Computed values

formula, symmetry, functional, Drude plasma frequency [eV], square root of the mean-square Fermi velocity [×10⁵ m/s], ρλ [×10⁻¹⁶ Ω m²], "ωp,min [eV]", maximum plasma frequency [eV], best-axis ρλ [×10⁻¹⁶ Ω m²]
ZnMnHf2, P4/mmm, r²SCAN, 3.65, 4.19, 16.5, 3.26, 3.83, 15.0
Ti12InSn3, Pmmm, r²SCAN, 2.36, 2.62, 24.3, 2.32, 2.39, 23.3